Computed values

r2SCAN meta-GGA gives La5Sc4Sn4 (I4/m) a mean Bader basin volume V_Bader of La of 29.3 Å^3, a mean Bader basin volume V_Bader of Sc of 17.3 Å^3 and a mean Bader basin volume V_Bader of Sn of 44.1 Å^3. r2SCAN meta-GGA gives Ca2IrPd3Ga4 (P-4m2) a mean Bader basin volume V_Bader of Ca of 13.8 Å^3, a mean Bader basin volume V_Bader of Ir of 24.2 Å^3, a mean Bader basin volume V_Bader of Pd of 23.1 Å^3 and a mean Bader basin volume V_Bader of Ga of 16.1 Å^3. r2SCAN meta-GGA gives La3Ir4Sn13 (Pm-3n) a mean Bader basin volume V_Bader of La of 22.2 Å^3, a mean Bader basin volume V_Bader of Ir of 23.8 Å^3 and a mean Bader basin volume V_Bader of Sn of 24.0 Å^3. r²SCAN+rVV10 predicts that HgNO2 (P21/c) has a mean Bader basin volume V_Bader of Hg of 26.1 Å^3, a mean Bader basin volume V_Bader of N of 9.9 Å^3 and a mean Bader basin volume V_Bader of O of 14.0 Å^3. r2SCAN meta-GGA predicts that RbNaNiAs2 (Cmcm) has a mean Bader basin volume V_Bader of Rb of 27.1 Å^3, a mean Bader basin volume V_Bader of Na of 10.5 Å^3, a mean Bader basin volume V_Bader of Ni of 16.2 Å^3 and a mean Bader basin volume V_Bader of As of 33.5 Å^3. r2SCAN meta-GGA gives TiCoCuZn (F-43m) a mean Bader basin volume V_Bader of Ti of 9.9 Å^3, a mean Bader basin volume V_Bader of Co of 14.4 Å^3, a mean Bader basin volume V_Bader of Cu of 14.2 Å^3 and a mean Bader basin volume V_Bader of Zn of 13.0 Å^3. r2SCAN meta-GGA gives Mg3Mn4S8 (C2/m) a mean Bader basin volume V_Bader of Mg of 5.5 Å^3, a mean Bader basin volume V_Bader of Mn of 10.8 Å^3 and a mean Bader basin volume V_Bader of S of 26.4 Å^3. r2SCAN meta-GGA predicts that RaCl2·H2O (Pnma) has a mean Bader basin volume V_Bader of Ra of 29.6 Å^3, a mean Bader basin volume V_Bader of O of 17.6 Å^3, a mean Bader basin volume V_Bader of H of 2.6 Å^3 and a mean Bader basin volume V_Bader of Cl of 34.1 Å^3. r2SCAN meta-GGA predicts that Fe16SiC4 (C2/m) has a mean Bader basin volume V_Bader of Fe of 10.5 Å^3, a mean Bader basin volume V_Bader of Si of 12.3 Å^3 and a mean Bader basin volume V_Bader of C of 9.0 Å^3. r2SCAN meta-GGA predicts that SrCaPdGa (Amm2) has a mean Bader basin volume V_Bader of Sr of 22.2 Å^3, a mean Bader basin volume V_Bader of Ca of 17.1 Å^3, a mean Bader basin volume V_Bader of Pd of 37.1 Å^3 and a mean Bader basin volume V_Bader of Ga of 34.3 Å^3. r²SCAN+rVV10 predicts that La3RuBi (Pnma) has a mean Bader basin volume V_Bader of La of 26.1 Å^3, a mean Bader basin volume V_Bader of Ru of 31.8 Å^3 and a mean Bader basin volume V_Bader of Bi of 44.1 Å^3. r2SCAN meta-GGA predicts that Ca2IrCu3Ga4 (P-4m2) has a mean Bader basin volume V_Bader of Ca of 13.5 Å^3, a mean Bader basin volume V_Bader of Ir of 24.4 Å^3, a mean Bader basin volume V_Bader of Cu of 17.1 Å^3 and a mean Bader basin volume V_Bader of Ga of 17.7 Å^3. r2SCAN meta-GGA gives Sr2AgGa3 (Pmm2) a mean Bader basin volume V_Bader of Sr of 20.6 Å^3, a mean Bader basin volume V_Bader of Ag of 30.2 Å^3 and a mean Bader basin volume V_Bader of Ga of 28.1 Å^3. r²SCAN+U predicts that TlNpWO6 (Cm) has a mean Bader basin volume V_Bader of Tl of 36.4 Å^3, a mean Bader basin volume V_Bader of Np of 15.5 Å^3, a mean Bader basin volume V_Bader of W of 8.6 Å^3 and a mean Bader basin volume V_Bader of O of 15.8 Å^3. r2SCAN meta-GGA gives Ta6Nb5Ir (Immm) a mean Bader basin volume V_Bader of Ta of 17.4 Å^3, a mean Bader basin volume V_Bader of Nb of 16.7 Å^3 and a mean Bader basin volume V_Bader of Ir of 23.0 Å^3. r²SCAN+rVV10 gives BePH3 (C2) a mean Bader basin volume V_Bader of Be of 2.3 Å^3, a mean Bader basin volume V_Bader of P of 25.6 Å^3 and a mean Bader basin volume V_Bader of H of 11.3 Å^3.